Calculated properties

Crystal; Space group; System; Method; Remark; Result
Ca2Cu3ZnSn4; #115; -; r²SCAN; -; "plasma frequency ωp 5.01 eV; RMS Fermi velocity 8.01 ×10⁵ m/s; electrical resistivity times electron MFP 16.3 ×10⁻¹⁶ Ω m²; ħω_p,min 3.94 eV; largest principal plasma frequency 5.47 eV; resistivity × MFP along the best axis 13.8 ×10⁻¹⁶ Ω m²"
ZnGe2F6; #15; -; r²SCAN; -; "rate of change of the band gap with pressure -99.4 meV/GPa; computed band-gap deformation potential dE_g/d ln V 1.88 eV; computed logarithmic volume derivative of the minimum direct bandgap 0.80 eV; bulk modulus of elasticity 18.9 GPa"
amorphous As5Se67Te28; -; -; r2SCAN with HSE06's shift; a learned potential made the glass; n (λ = 1550 nm) 3.635
Ti5P3; #62; -; r²SCAN; -; "average Bader charge of Ti 1.17 e; average Bader charge of P -1.94 e"
rock-salt lead monoselenide; -; applied [001]–[110] shear of +1.8%; DFT-LDA; -; frequency of the lowest Γ-point optical mode (negative values denote imaginary frequencies) 33.74 cm-1
rutile cobaltous fluoride; -; evaluated at temperature T = 600 K; r2SCAN+U; -; "phonon thermal conductivity along the a axis 3.9 W/(m·K); b-direction phonon thermal conductivity kph 3.9 W/(m·K); lattice part of the thermal conductivity along c 6.3 W/(m·K)"
C4H14F6N2O6P2U2; #14; -; r2SCAN+rVV10; -; "elastic constant C11 97.4 GPa; elastic constant C12 37.7 GPa; elastic constant C13 39.4 GPa; elastic constant C22 69.4 GPa; elastic constant C23 23.0 GPa; elastic constant C33 63.1 GPa"
Cs3RbPb2SnSi; Cc; -; r2SCAN+rVV10; -; average volume per atom 44.8 Å^3/atom
Y3PdAg2In3; P-62m; -; r²SCAN; -; "elastic constant C11 136 GPa; elastic constant C12 54.4 GPa; elastic constant C13 68.8 GPa; elastic constant C33 102 GPa; elastic constant C44 56.1 GPa"
LiBeN; P21/c; -; r²SCAN; -; "EFG Vzz (Li) 0.22 ×10²¹ V/m²; Li-site field-gradient asymmetry parameter 0.84; magnitude of e²qQ/h at the Li site 0.210 MHz; max. NQR freq. (Li) 0.117 MHz; EFG Vzz (Be) 1.19 ×10²¹ V/m²; Be-site field-gradient asymmetry parameter 0.22"
K3PbRh3O8; #166; -; r²SCAN; -; in-plane (ab) hole effective mass 3.1 m₀
Ba2CoInO5; #4; -; r2SCAN+U; -; elastic constant C46 -1.4 GPa
MgAl2C2(10-11) [P-3m1] deposited on BiVO4(11-1) [C2/c]; -; -; r2SCAN+rVV10 with HSE06 band edges; -; "valence-band edge of MgAl2C2 above that of BiVO4 2.23 eV; conduction-band edge of MgAl2C2 above that of BiVO4 1.62 eV"
Cr3MnAl2; #99; -; r²SCAN; -; "Re(ε) at 633 nm 9.3; imaginary permittivity ε″ at 633 nm 22"
BaSrMgP2; #36; -; r2SCAN+rVV10; -; "shortest Mg–P bond length 2.60 Å; shortest Sr–P bond length 2.98 Å; shortest Ba–P bond length 3.17 Å"
Y3Cu2Zn7; #166; -; r²SCAN; -; "hyperbolic window width 0.00 eV; average interband ε₂ between 800 and 2500 nm 47"
KW6N9; #189; -; r²SCAN; -; enthalpy of formation -0.44 eV atom⁻¹
FeCo5; #65; -; r2SCAN, for the best-conducting or the mean polarisation; -; lowest plasmon resonance energy (max-conductivity or avg. polarization) 12.06 eV
2H-AgInO2; P63/mmc; (21-30) surface, ending in AgO2 over 2 In, from the bulk band edges; r²SCAN; -; valence band maximum below the vacuum level 5.34 eV
Cs2ZrP2; #72; -; r2SCAN+rVV10; -; "average Bader charge of Cs 0.74 e; average Bader charge of Zr 1.78 e; average Bader charge of P -1.64 e"
ordered W0.5Mo0.5Co3; #25; -; r²SCAN; -; "distance between nearest cobalt atoms 2.46 Å; shortest Mo–Co bond length 2.53 Å; shortest W–Co bond length 2.54 Å"
orthorhombic tungsten diphosphide; -; substitutional Te impurity at the P site (4-fold site), 1 in every 24 substituted; HSE; -; electronic density of states near the Fermi level (within about 0.4 eV) 0.111 states/eV per atom
KAgYBr5; C2/c; -; r2SCAN+rVV10; -; "effective hole mass 5° away from the [10−1] direction 2.1 m₀; hole effective mass along the b axis 3.5 m₀; effective hole mass 3° away from the [101] direction 5.6 m₀"
Fe8Sn; #148; (0001) face; r²SCAN; -; surface energy σ 2.22 J m-2